Computed values

Au2BaGe2 (space group P4/nmm, no. 129) / DFT-r2SCAN / occupation n_4p per Ge atom 3.2 / occupied Ge 4p band center relative to the Fermi level -2.98 eV
Fe3Cr2Ge2 (space group R3m, no. 160) / DFT-r2SCAN / occupation n_4p per Ge atom 3.2 / occupied Ge 4p band center relative to the Fermi level -4.14 eV
MnVP (space group P-62m, no. 189) / DFT-r2SCAN / occupation n_3d per V atom 4.1 / occupied V 3d band center relative to the Fermi level -2.41 eV / occupation n_3d per Mn atom 5.9 / occupied Mn 3d band center relative to the Fermi level -2.71 eV / occupation n_3p per P atom 3.8 / occupied P 3p band center relative to the Fermi level -5.53 eV
Ga3PtCa3Si2 (space group P-62m, no. 189) / DFT-r2SCAN / occupation n_3p per Si atom 3.5 / occupied Si 3p band center relative to the Fermi level -2.03 eV
V3W(PO4)6 (space group P1) / r²SCAN+U / occupation n_2p per O atom 5.0 / mean energy of the filled oxygen 2p states measured from the valence band edge -4.09 eV
Nb3SBrCl6 (space group P3m1, no. 156) / r²SCAN+rVV10 / occupation n_4d per Nb atom 3.9 / occupation n_3p per S atom 4.3 / mean energy of the filled sulfur 3p states measured from the valence band edge -2.98 eV / occupation n_4p per Br atom 5.3 / mean energy of the filled bromine 4p states measured from the valence band edge -3.45 eV / occupation n_3p per Cl atom 5.3
Ag4Mg2ScY (space group R-3m, no. 166) / DFT-r2SCAN / occupation n_4d per Y atom 2.5 / occupied Y 4d band center relative to the Fermi level -1.93 eV / occupation n_3d per Sc atom 2.0 / occupied Sc 3d band center relative to the Fermi level -1.66 eV / occupation n_4d per Ag atom 9.8 / occupied Ag 4d band center relative to the Fermi level -5.23 eV
Zn4Y3Si2 (space group C2/m, no. 12) / DFT-r2SCAN / occupation n_4d per Y atom 2.5 / occupied Y 4d band center relative to the Fermi level -2.18 eV / occupation n_3d per Zn atom 9.9 / occupied Zn 3d band center relative to the Fermi level -7.49 eV / occupation n_3p per Si atom 3.6 / occupied Si 3p band center relative to the Fermi level -2.66 eV
SnPb2CaCl8 (space group P2/m, no. 10) / r²SCAN+rVV10 / occupation n_3p per Cl atom 5.5 / mean energy of the filled chlorine 3p states measured from the valence band edge -2.60 eV
Rh3CrSr8O16 (space group I-42m, no. 121) / DFT-r2SCAN / occupation n_3d per Cr atom 4.0 / occupied Cr 3d band center relative to the Fermi level -3.29 eV / occupation n_4d per Rh atom 6.9 / occupied Rh 4d band center relative to the Fermi level -3.68 eV / occupation n_2p per O atom 5.1 / occupied O 2p band center relative to the Fermi level -3.02 eV
UCs2Br5F (space group Cm, no. 8) / r²SCAN+U / occupation n_4p per Br atom 5.4 / mean energy of the filled bromine 4p states measured from the valence band edge -1.97 eV / occupation n_2p per F atom 5.4 / mean energy of the filled fluorine 2p states measured from the valence band edge -5.02 eV
Sn4AuRh3Ca2 (space group P-4m2, no. 115) / DFT-r2SCAN / occupation n_4d per Rh atom 8.6 / occupied Rh 4d band center relative to the Fermi level -2.31 eV / occupation n_5d per Au atom 9.6 / occupied Au 5d band center relative to the Fermi level -5.30 eV / occupation n_5s per Sn atom 1.5 / occupied Sn 5s band center relative to the Fermi level -7.86 eV
Gd2Ba3O7 (space group I4/mmm, no. 139) / DFT-r2SCAN / occupation n_2p per O atom 5.0 / occupied O 2p band center relative to the Fermi level -1.69 eV
Al8Ag4La (space group I4/mmm, no. 139) / DFT-r2SCAN / occupation n_5d per La atom 2.6 / occupied La 5d band center relative to the Fermi level -2.59 eV / occupation n_4f per La atom 0.2 / occupied La 4f band center relative to the Fermi level -1.63 eV / occupation n_4d per Ag atom 9.7 / occupied Ag 4d band center relative to the Fermi level -6.37 eV
Ga2In2Ge (space group P4/mbm, no. 127) / DFT-r2SCAN / occupation n_4p per Ga atom 1.9 / occupied Ga 4p band center relative to the Fermi level -4.15 eV / occupation n_4s per Ge atom 1.5 / occupied Ge 4s band center relative to the Fermi level -7.77 eV / occupation n_4p per Ge atom 2.5 / occupied Ge 4p band center relative to the Fermi level -3.26 eV
Au6Pd2Y (space group C2/m, no. 12) / DFT-r2SCAN / occupation n_4d per Y atom 2.1 / occupied Y 4d band center relative to the Fermi level -3.51 eV / occupation n_4d per Pd atom 9.4 / occupied Pd 4d band center relative to the Fermi level -2.56 eV / occupation n_5d per Au atom 9.7 / occupied Au 5d band center relative to the Fermi level -4.48 eV
Ni2LuSiH (space group Cmcm, no. 63) / DFT-r2SCAN / occupation n_5d per Lu atom 2.3 / occupied Lu 5d band center relative to the Fermi level -3.54 eV / occupation n_4f per Lu atom 14 / occupied Lu 4f band center relative to the Fermi level -5.02 eV / occupation n_3d per Ni atom 8.9 / occupied Ni 3d band center relative to the Fermi level -2.43 eV
Li3Tl3CdBr8 (space group R-3m) / r²SCAN+rVV10 / occupation n_6s per Tl atom 1.9 / mean energy of the filled thallium 6s states measured from the valence band edge -3.84 eV / occupation n_6p per Tl atom 0.8 / occupation n_4d per Cd atom 10 / mean energy of the filled cadmium 4d states measured from the valence band edge -7.69 eV / occupation n_4p per Br atom 5.6
AgRuBaP (space group P4/nmm, no. 129) / DFT-r2SCAN / occupation n_5p per Ba atom 6.0 / occupied Ba 5p band center relative to the Fermi level -14.20 eV / occupation n_4d per Ru atom 7.6 / occupied Ru 4d band center relative to the Fermi level -2.93 eV / occupation n_4d per Ag atom 9.9 / occupied Ag 4d band center relative to the Fermi level -4.78 eV
PaPbCl6 (space group C2/m, no. 12) / r²SCAN+rVV10 / occupation n_6s per Pb atom 2.0 / mean energy of the filled lead 6s states measured from the valence band edge -8.14 eV / occupation n_6p per Pb atom 1.2 / occupation n_6d per Pa atom 2.1 / occupation n_5f per Pa atom 1.8 / mean energy of the filled protactinium 5f states measured from the valence band edge -1.56 eV
VSe4Br (space group C2/c, no. 15) / r²SCAN+rVV10 / occupation n_3d per V atom 3.9 / mean energy of the filled vanadium 3d states measured from the valence band edge -2.00 eV / occupation n_4p per Se atom 4.1 / mean energy of the filled selenium 4p states measured from the valence band edge -3.15 eV / occupation n_4p per Br atom 5.4 / mean energy of the filled bromine 4p states measured from the valence band edge -1.49 eV
Mg2CsP3O10 (space group Pbcn, no. 60) / DFT-r2SCAN / occupation n_5p per Cs atom 6.0 / mean energy of the filled cesium 5p states measured from the valence band edge -6.12 eV / occupation n_3p per P atom 1.1 / mean energy of the filled phosphorus 3p states measured from the valence band edge -5.16 eV / occupation n_2p per O atom 5.1 / mean energy of the filled oxygen 2p states measured from the valence band edge -2.71 eV
SnCs2Br5Cl (space group I4mm, no. 107) / r²SCAN+rVV10 / occupation n_5p per Cs atom 6.0 / mean energy of the filled cesium 5p states measured from the valence band edge -6.43 eV / occupation n_5s per Sn atom 1.1 / mean energy of the filled tin 5s states measured from the valence band edge -7.41 eV / occupation n_5p per Sn atom 1.9 / occupation n_4p per Br atom 5.4
CaPd2Bi3 (space group Pmc21) / r²SCAN+rVV10 / occupation n_4d per Pd atom 9.4 / occupied Pd 4d band center relative to the Fermi level -3.12 eV / occupation n_6s per Bi atom 1.8 / occupied Bi 6s band center relative to the Fermi level -11.00 eV / occupation n_6p per Bi atom 3.4 / occupied Bi 6p band center relative to the Fermi level -3.04 eV